Computed values

- NaBaSnBiO6 (space group F-43m): MACE-MPA-0 (machine-learned potential) conventional cell volume (40 atoms) 592.3 Å³
- AgAl (space group Cmme): WC conventional cell volume 260.2 Å³, number of formula units Z 8
- BiScIrO6 (space group P2): r²SCAN+rVV10 conventional cell volume (18 atoms) 224.6 Å³
- KTlTeCl6 (space group P4/nmm): DFT (LDA) conventional cell volume 465.5 Å³, number of formula units Z 2
- rutile-type silicon(IV) oxide: BKS (force field) conventional cell volume (Z = 2) 45.75 Å³, volume per atom 7.625 Å³
- CLYC (caesium lithium yttrium chloride): r²SCAN+rVV10 conventional cell volume (40 atoms) 1120 Å³
- TaFe (space group R-3m): DFT-r2SCAN conventional cell volume (hexagonal axes) 1135 Å³, number of formula units Z 39
- ZrPtNi4 (space group F-43m): EAM (force field) conventional cell volume (24 atoms) 304.4 Å³
- PtNi (space group P2_13): DFT-r2SCAN conventional cell volume (Z = 4) 108.4 Å³
- NaBaZrNbO6 (space group F-43m): SevenNet-0 (machine-learned potential) conventional cell volume (Z = 4) 568.3 Å³
- PtAu4Li4 (space group I4/mmm): PET-MAD-S 1.6 (machine-learned potential) conventional cell volume 279.5 Å³, number of atoms in the cell 18
- nickel disulphide (space group Pnnm): mBEEF conventional cell volume (Z = 2) 90.21 Å³